Simulation summary

orthorhombic intermetallic Hf6CoPd2 in Amm2
functional: PET-OMat-S (machine-learned potential)
unit cell volume: 345.4 Å³
number of formula units Z: 2
volume per atom: 19.19 Å³

monoclinic BaGe4O9 in C2
functional: r²SCAN
volume of the conventional unit cell: 365.1 Å³
number of formula units Z: 2

trigonal TiMoS2Se2 in P3m1
functional: PBE+D3(BJ)
unit-cell volume (Z = 1): 113.7 Å³
volume per atom: 18.96 Å³

orthorhombic ordered Sn0.75Si0.25 in Imm2
functional: GGA-PBEsol
unit cell volume (16 atoms): 491.1 Å³

tetragonal manganese iron phosphide MnFe5P in P4/mmm
functional: GGA-PBEsol
remark: doubtful
unit cell volume (7 atoms): 76.67 Å³
volume per atom: 10.95 Å³

orthorhombic GaAlNSb in P222_1
functional: optB86b-vdW
cell volume: 149.6 Å³
number of formula units Z: 2
volume per atom: 18.70 Å³

Ca2Pt4CuAl3 in P-4m2
functional: r²SCAN
conventional cell volume (Z = 1): 181.6 Å³

triclinic AlPTe3Se in P1
functional: r2SCAN+rVV10
unit-cell volume: 185.3 Å³
number of atoms in the cell: 6
volume per atom: 30.89 Å³

orthorhombic samarium rhodium hydride SmRhH3 in Cmcm
functional: r²SCAN
unit cell volume: 212.0 Å³
number of formula units Z: 4

monoclinic intermetallic Sc2Nb2AuCu in Cm
functional: GGA-PBEsol
cell volume (12 atoms): 212.7 Å³

orthorhombic Ga4AlP4As in Imm2
functional: PET-OMat-S (machine-learned potential)
unit cell volume: 428.4 Å³
number of formula units Z: 2

cubic Ba2CaTeO6 in Fm-3m
functional: HSE
volume of the conventional unit cell (Z = 4): 592.4 Å³

Nb3Mn2Al13 in Cmmm
functional: GGA-PBE
cell volume: 553.0 Å³
number of atoms in the cell: 36

tetragonal Al2AsBi in I-42d
functional: PET-MAD-S 1.6 (machine-learned potential)
cell volume V (Z = 4): 435.7 Å³

CsNa2F3 in Immm
functional: r²SCAN
cell volume V: 207.4 Å³
number of atoms in the cell: 12

trigonal barium strontium zirconium oxide Ba2SrZr3O9 in P3m1
functional: rigid-ion Morse (force field)
remark: doubtful
cell volume V (15 atoms): 219.7 Å³